Simulation summary

compound & space group & functional & result \\
\hline
intermetallic CoPdSn$_6$ & R$\bar{3}$ & r²SCAN & cell volume (hexagonal axes, 24 atoms) 569.2 Å³ \\
K$_6$PbMgSc$_4$S$_{12}$ & P2/m & HSE06 & cell volume 563.8 Å³; number of atoms in the cell 24 \\
intermetallic Fe$_2$Pd$_8$Pt & Immm & r²SCAN & cell volume (22 atoms) 330.9 Å³ \\
intermetallic PtPdAgIn & Pmmm & PBEsol & cell volume (4 atoms) 64.97 Å³ \\
lanthanum gold telluride LaAuTe$_2$ & Pnnm & HSE06 & cell volume 279.9 Å³; number of formula units Z 2 \\
C$_7$H$_8$N$_4$O & P2$_1$ & rVV10 & cell volume 366.6 Å³; number of formula units Z 2 \\
ScBa2TaO6 & Amm2 & PET-MAD-S 1.6+D3(BJ) (machine-learned potential) & cell volume (20 atoms) 278.4 Å³ \\
barium titanium oxide BaTiO$_3$ & P6$_3$/mmc & r²SCAN & cell volume (Z = 4) 271.8 Å³ \\
barium silver copper phosphide Ba$_2$AgCuP$_2$ & P$\bar{6}$m2 & vdW-DF-cx & cell volume (Z = 1) 144.3 Å³ \\
intermetallic Y$_2$ScAl$_3$ & P4/mmm & r²SCAN & cell volume (Z = 1) 131.8 Å³ \\
BaHfN$_2$O$_8$ & P$\bar{3}$m1 & MACE-MPA-0+D3(BJ) (machine-learned potential) & cell volume (12 atoms) 163.9 Å³; volume per atom 13.66 Å³ \\
intermetallic RuNi$_3$Al$_4$ & Im$\bar{3}$m & rMS-RPBEl & cell volume (Z = 2) 197.4 Å³ \\
cesium bismuth molybdenum selenide CsBiMoSe$_5$ & P4/nmm & r²SCAN & cell volume (16 atoms) 474.6 Å³ \\
lithium copper mercury iodide LiCuHgI$_4$ & P222 & PBE & cell volume 256.8 Å³; number of atoms in the cell 7 \\
intermetallic AgSn$_2$Bi$_3$ & Imm2 & r2SCAN+rVV10 & cell volume (Z = 2) 441.4 Å³; volume per atom 36.78 Å³ \\
magnesium copper arsenide Mg$_3$Cu$_5$As$_4$ & Pm & PBE & cell volume (Z = 1) 199.6 Å³; volume per atom 16.63 Å³ \\